Simulation summary

Compound & Space group & Theory & Result \\
\hline
Cr1 O6 Y3 & R$\bar{3}$, #148 & r2SCAN+U & C$_{11}$ 279 GPa; C$_{12}$ 106 GPa; C$_{13}$ 125 GPa; C$_{33}$ 192 GPa; C$_{44}$ 64.9 GPa; C$_{14}$ -3.2 GPa \\
Ca1 La1 Rh4 & F$\bar{4}$3m, #216 & r2SCAN meta-GGA & C$_{11}$ 190 GPa; C$_{12}$ 116 GPa; C$_{44}$ 58.0 GPa \\
N2TeSe2 & C2/m & r2SCAN+rVV10 & C$_{46}$ -0.4 GPa \\
P1 S2 Se2 Y1 & P$\bar{1}$, #2 & r2SCAN+rVV10 & C$_{44}$ 6.7 GPa; C$_{55}$ 13.3 GPa; C$_{66}$ 16.3 GPa; C$_{14}$ -3.1 GPa; C$_{15}$ -3.5 GPa; C$_{16}$ 7.5 GPa \\
Ga2 Pd3 Pt2 & C2/m, #12 & r2SCAN meta-GGA & C$_{46}$ 17.0 GPa \\
Nd(IO3)3 & P21/c & r2SCAN meta-GGA & C$_{11}$ 101 GPa; C$_{12}$ 21.5 GPa; C$_{13}$ 19.1 GPa; C$_{22}$ 51.9 GPa; C$_{23}$ 22.0 GPa; C$_{33}$ 65.0 GPa \\
Ag4CdGe2S7 & Cc & r2SCAN meta-GGA & C$_{46}$ 0.6 GPa \\
Al1 Co2 Nb2 Sb1 & I$\bar{4}$2d, #122 & r2SCAN meta-GGA & C$_{11}$ 326 GPa; C$_{12}$ 99.0 GPa; C$_{13}$ 97.4 GPa; C$_{33}$ 318 GPa; C$_{44}$ 85.0 GPa; C$_{66}$ 86.2 GPa \\
Ir1 Li1 O6 Sr3 & C2/c, #15 & r2SCAN meta-GGA & C$_{46}$ -1.4 GPa \\
Pt3RhTe8 & C2/m & r2SCAN+rVV10 & C$_{44}$ 55.0 GPa; C$_{55}$ 31.4 GPa; C$_{66}$ 31.1 GPa; C$_{15}$ 0.1 GPa; C$_{25}$ -16.9 GPa; C$_{35}$ 16.5 GPa \\
Bi3 F1 O14 Se5 & P2$_{1}$, #4 & r2SCAN meta-GGA & C$_{44}$ 25.2 GPa; C$_{55}$ 17.1 GPa; C$_{66}$ 20.7 GPa; C$_{15}$ -1.9 GPa; C$_{25}$ -4.2 GPa; C$_{35}$ 1.4 GPa \\
C24H20Mn3N10O10 & P-1 & r2SCAN+rVV10 & C$_{11}$ 23.7 GPa; C$_{12}$ 10.0 GPa; C$_{13}$ 14.7 GPa; C$_{22}$ 39.0 GPa; C$_{23}$ 15.2 GPa; C$_{33}$ 59.4 GPa \\
Hf2 Ni2 Pd2 Sb4 Zr1 & Pm, #6 & r2SCAN meta-GGA & C$_{44}$ 46.8 GPa; C$_{55}$ 38.7 GPa; C$_{66}$ 48.0 GPa; C$_{15}$ 0.5 GPa; C$_{25}$ -10.5 GPa; C$_{35}$ 2.2 GPa \\
Li1 Pb1 Pd2 & Fm$\bar{3}$m, #225 & r2SCAN meta-GGA & C$_{11}$ 102 GPa; C$_{12}$ 103 GPa; C$_{44}$ 39.4 GPa \\
leningradite PbCu$_{3}$V$_{2}$O$_{8}$Cl$_{2}$ & - & r2SCAN meta-GGA & C$_{11}$ 131 GPa; C$_{12}$ 61.1 GPa; C$_{13}$ 83.6 GPa; C$_{22}$ 127 GPa; C$_{23}$ 65.3 GPa; C$_{33}$ 167 GPa \\
La2 Mn2 N1 Si2 & C2/m, #12 & r2SCAN meta-GGA & C$_{46}$ 5.4 GPa \\